With MACE-MPA-0 (machine-learned potential), we obtain for AgRhMoW (Pmmm, no. 47) (remark: without LO-TO splitting) a highest optical phonon frequency at Γ of 209 cm-1.